First-principles data

| compound | space group | theory | lattice thermal conductivity at 300 K by Slack's formula [W/(m K)] |
|---|---|---|---|
| Ca4HfO6 | R-3c | Slack's formula on r2SCAN's elastic constants | 3.1 |